1. triclinic NbO3Rb: the RPA on two polymorphs RPA correction to the energy relative to the starting structure 0.0 meV per atom, energy with respect to the starting phase in the random-phase approximation 0.0 meV per atom